Computed values

Ba2MgPt2 (space group Immm) by r²SCAN -> reflectivity (450 nm) 40 %, reflectivity (550 nm) 41 %, reflectivity (633 nm) 49 %, reflectivity (650 nm) 51 %